{"compound": "Ba2AgInTe5", "space_group": "Cmc21, No. 36", "method": "r²SCAN+rVV10 shifted to the HSE06 gap", "refractive index n (λ → ∞)": 3.00, "optical dielectric constant": 8.98, "589 nm refractive index": 3.54, "optical anisotropy Δn in the long-wavelength limit": 0.734, "Δn at 589 nm": 1.463, "absorption threshold for vertical transitions at α = 1 μm⁻¹ [eV]": 1.31}
{"compound": "TlTaS4", "space_group": "C2/c, No. 15", "method": "r²SCAN+rVV10 shifted to the HSE06 gap", "refractive index n (λ → ∞)": 2.85, "optical dielectric constant": 8.11, "589 nm refractive index": 3.32, "optical anisotropy Δn in the long-wavelength limit": 0.387, "Δn at 589 nm": 1.165, "absorption threshold for vertical transitions at α = 1 μm⁻¹ [eV]": 1.67}
{"compound": "Ca2OSe", "space_group": "P4/nmm, No. 129", "method": "r²SCAN shifted to the HSE06 gap", "refractive index n (λ → ∞)": 2.10, "optical dielectric constant": 4.40, "589 nm refractive index": 2.18, "optical anisotropy Δn in the long-wavelength limit": 0.054, "Δn at 589 nm": 0.069, "Abbe value": 19}
{"compound": "C4H14MnN8O6", "space_group": "P-1, No. 2", "method": "r²SCAN+rVV10 shifted to the HSE06 gap", "refractive index n (λ → ∞)": 1.73, "optical dielectric constant": 2.98, "589 nm refractive index": 1.87, "optical anisotropy Δn in the long-wavelength limit": 0.541, "Δn at 589 nm": 0.766, "absorption threshold for vertical transitions at α = 1 μm⁻¹ [eV]": 2.18}
{"compound": "cubic perovskite KCaCl3", "method": "r²SCAN+rVV10 shifted to the HSE06 gap", "refractive index n (λ → ∞)": 1.61, "optical dielectric constant": 2.58, "589 nm refractive index": 1.63, "Abbe value": 45, "absorption threshold for vertical transitions at α = 1 μm⁻¹ [eV]": 6.46, "theoretical offset of the absorption onset above the band gap [eV]": 0.32, "observed": "KCaCl3 (chlorocalcite, Pnma): refractive index = 1.568 (at 589 nm, mean index, very low birefringence)"}
{"compound": "InPSeS3", "space_group": "P1, No. 1", "method": "r²SCAN+rVV10 shifted to the HSE06 gap", "refractive index n (λ → ∞)": 2.41, "optical dielectric constant": 5.83, "589 nm refractive index": 2.56, "optical anisotropy Δn in the long-wavelength limit": 0.097, "Δn at 589 nm": 0.108, "Abbe value": 13}
{"compound": "SrCaAg2Cl6", "space_group": "R3, No. 146", "method": "r²SCAN+rVV10 shifted to the HSE06 gap", "refractive index n (λ → ∞)": 1.77, "optical dielectric constant": 3.14, "589 nm refractive index": 1.80, "optical anisotropy Δn in the long-wavelength limit": 0.005, "Δn at 589 nm": 0.004, "Abbe value": 38}
{"compound": "spinel Li2ZnMn3O8", "method": "r²SCAN+U shifted to the HSE06 gap", "refractive index n (λ → ∞)": 2.25, "optical dielectric constant": 5.08, "589 nm refractive index": 2.35, "Abbe value": 17, "absorption threshold for vertical transitions at α = 1 μm⁻¹ [eV]": 3.74, "theoretical offset of the absorption onset above the band gap [eV]": 0.26}